First-principles data

crystal	space group	theory	result
Ga2InTi9N3	P-3m1	GGA-PBEsol	unit cell volume 206.0 Å³; number of atoms in the cell 15
GaCu2AgS4	I-42m	BEEF-vdW	unit cell volume (16 atoms) 324.1 Å³
HfS	P63/mmc	HSE	unit cell volume 67.37 Å³; number of atoms in the cell 4
TiZrHfSe6	P312	rVV10	unit cell volume 223.2 Å³; number of atoms in the cell 9; volume per atom 24.80 Å³